compound, symmetry, method, electronic heat capacity coefficient γ [mJ/(mol K²)]
V2Te, P4/nmm, PBEsol+DMFT, 9.516